Formula  Space group  System  Functional  r2SCAN logarithmically averaged phonon energy ħω_log, with the spin-orbit coupling correction if any [meV]  Clean-limit λ_L (r2SCAN, SOC-corrected where applicable) [nm]  Clean-limit coherence length (r2SCAN, with any SOC correction) [nm]  r2SCAN Fermi-surface spread of the superconducting gap Δ_k, including any spin-orbit correction [%]  λ⟨ω²⟩ (r2SCAN, with any SOC correction) [meV²]
CuBe4Si  F-43m, No. 216  spin-orbit: if heavy  r2SCAN meta-GGA  30.1  36  168  30  913